DFT results

formula & space group & system & functional & remark & result \\
\hline
B$_{2}$Ni$_{13}$Tb$_{3}$ & P6/mmm & - & r2SCAN meta-GGA & - & Tb 5d PDOS per atom integrated over occupied states 2.3; Tb 5d-band center vs. E$_{F}$ (occupied states) -2.96 eV; Ni 3d PDOS per atom integrated over occupied states 8.8; Ni 3d-band center vs. E$_{F}$ (occupied states) -2.08 eV; B 2p PDOS per atom integrated over occupied states 2.7; B 2p-band center vs. E$_{F}$ (occupied states) -4.47 eV \\
AgBi2CuO2S2 & P-4m2 & - & r²SCAN shifted to the HSE06 gap & - & computed optical absorption onset relative to E$_{g}$ 0.32 eV; threshold energy for direct absorption of 10 per micrometer 2.61 eV; absorption coefficient at 589 nm from direct transitions 3.3 per μm; limiting efficiency of a 0.5-micrometre-thick solar cell based on the direct absorption spectrum 21.2 % \\
Ca2ZrO4 & Pbam & Co on Zr's site, in the growth that favours it most & r²SCAN with HSE06 band edges & further charges may be stable & formation energy in the 0 charge state with the Fermi level at the valence band maximum 1.53 eV; formation energy in the -1 charge state with the Fermi level at the valence band maximum 3.39 eV; formation energy in the -2 charge state with the Fermi level at the valence band maximum 6.51 eV; formation energy in the -3 charge state with the Fermi level at the valence band maximum 11.91 eV \\
lithium magnesium alanate & P2$_{1}$/c & - & HSE06 hybrid DFT & - & electronic contribution to the dielectric constant 2.79; n 1.67; birefringence 0.006; sub-bandgap reflectance 0.063; electronic polarizability α$_{e}$ 18.6 Å³ per formula unit \\
C$_{10}$H$_{8}$Cl$_{2}$O$_{3}$ & Cc & - & r²SCAN+rVV10 & - & hole effective mass along [010] 1.9 mₑ; hole effective mass at 2 degrees from the crystallographic c direction 20 mₑ \\
AsPt$_{8}$Y$_{2}$ & Amm2 & - & r2SCAN meta-GGA & - & absorption cross section per particle volume (C$_{abs}$/V) for a small sphere immersed in water, 400 to 700 nm 16 μm²/μm³; absorption cross section per particle volume (C$_{abs}$/V) for a small sphere immersed in water, 700 to 1350 nm 3.9 μm²/μm³ \\
Ca6GaAl & I4/mmm & - & MACE-MPA-0 (machine-learned potential) & without LO-TO splitting & ω$_{max}$(Γ) 193 cm⁻¹ \\
BaC$_{2}$Ni & P4$_{1}$ & temperature: 600, bands: hse06, carriers: electrons, doping: 19 & AMSET without the carriers' screening of phonons (r²SCAN's bands fitted to HSE06's, with spin-orbit coupling) & - & AMSET-predicted Seebeck coefficient α at 600 K for 10¹⁹ cm⁻³ electron doping -449 uV/K; n-type PF_max at 600 K calculated with AMSET 11.2 μW/(cm K²); maximum n-type power factor along the best axis at 600 K (AMSET) 13.4 μW/(cm K²); n-type power factor anisotropy at 600 K (AMSET, best-axis peak over worst-axis value at the same doping) 1.8; maximum figure of merit zT under electron doping at 600 K using an assumed lattice thermal conductivity 0.52 \\